tetragonal Cu<sub>3</sub>O (P4<sub>2</sub>/nnm) by r2SCAN => magnetic moment 0.00 μB/formula unit
Mg5Se3 (P3) by r2SCAN+rVV10 => magnetic moment 0.00 μB/formula unit
hexagonal Mn<sub>2</sub>IrCoGe<sub>2</sub> (P-6m2) by PBEsol (remark: another spin order may be lower) => magnetic moment 5.88 μB/formula unit
tetragonal Ir<sub>2</sub>CoPt (P4mm) by LDA (remark: doubtful; other calculations of this phase find no net moment) => magnetic moment 1.18 μB/formula unit
orthorhombic SrCu<sub>2</sub>O<sub>3</sub> (Pmmm) by r2SCAN => magnetic moment 0.00 μB/formula unit
hexagonal Zr<sub>5</sub>ZnSn<sub>3</sub> (P6<sub>3</sub>/mcm) by r2SCAN => magnetic moment 0.00 μB/formula unit
cubic perovskite cesium magnesium fluoride by HSE06 => magnetic moment 0.00 μB/formula unit
cubic LaPd<sub>2</sub> (Fd-3m) by PBE => magnetic moment 0.00 μB/formula unit
trigonal Ca<sub>26</sub>ThC<sub>27</sub>Se<sub>9</sub> (P3m1) by B3LYP => magnetic moment 0.00 μB/formula unit
orthorhombic NiInO<sub>3</sub> (Pnma) by r2SCAN => magnetic moment 1.0 μB/formula unit
perovskite RbMnF3 (Pm-3m) by revPBE+D3 (remark: in its own antiferromagnetic order) => magnetic moment 0.00 μB/formula unit
monoclinic CdZnGe<sub>2</sub>O<sub>6</sub> (C2/c) by r2SCAN => magnetic moment 0.00 μB/formula unit
tetragonal TlLa<sub>2</sub>BiO<sub>7</sub> (P4<sub>1</sub>22) by r2SCAN => magnetic moment 0.00 μB/formula unit
orthorhombic Bi<sub>2</sub>PtO<sub>2</sub>Br<sub>4</sub> (Pnnm) by r2SCAN+rVV10 => magnetic moment 0.00 μB/formula unit
tetragonal sodium oxide (Na<sub>2</sub>O) (P4<sub>2</sub>/mnm) by r2SCAN => magnetic moment 0.00 μB/formula unit
hexagonal Ru<sub>4</sub>GePb (P-6) by PBEsol => magnetic moment 0.38 μB/formula unit
Fe3Ir (I4/mmm) by r2SCAN => magnetic moment 9.46 μB/formula unit
tetragonal Tl-2212 (Tl<sub>2</sub>Ba<sub>2</sub>CaCu<sub>2</sub>O<sub>8</sub>) (I4/mmm) by revTPSS => magnetic moment 0.00 μB/formula unit
monoclinic BaInGa (C2/m) by r2SCAN => magnetic moment 0.00 μB/formula unit
triclinic Ga<sub>9</sub>As<sub>8</sub>N (P1) by HSE06 => magnetic moment 0.00 μB/formula unit
tetragonal TlCu<sub>4</sub>Se<sub>3</sub> (P4/mmm) by r2SCAN => magnetic moment 0.00 μB/formula unit
tetragonal K<sub>2</sub>NiBr<sub>4</sub> (I4/mmm) by HSE06 (remark: other calculations of this phase find no net moment) => magnetic moment 2.00 μB/formula unit
orthorhombic CrRuP (Pnma) by r2SCAN => magnetic moment 0.00 μB/formula unit
triclinic LiSb<sub>5</sub>S<sub>8</sub> (P-1) by r2SCAN+rVV10 => magnetic moment 0.00 μB/formula unit
FeMnCdPb (P4mm) by PBEsol (remark: another spin order may be lower) => magnetic moment 5.99 μB/formula unit
K4BeN2 (R-3m) by HSE06 => magnetic moment 0.00 μB/formula unit
hexagonal GdTiO<sub>3</sub> (P6<sub>3</sub>/mmc) by HSE06 (remark: another spin order may be lower) => magnetic moment 7.01 μB/formula unit
monoclinic H<sub>4</sub>MnO<sub>2</sub>F<sub>2</sub> (C2/m) by HSE06 (remark: other calculations of this phase find no net moment) => magnetic moment 5.00 μB/formula unit
B2 MnNi by r2SCAN => magnetic moment 4.8 μB/formula unit
L12 LaTl<sub>3</sub> (Pm-3m) by r2SCAN => magnetic moment 0.00 μB/formula unit
monoclinic CuAlF<sub>6</sub> (P2<sub>1</sub>/c) by PBE => magnetic moment 0.00 μB/formula unit
orthorhombic CuBeBr<sub>3</sub> (Pmna) by r2SCAN+rVV10 => magnetic moment 0.00 μB/formula unit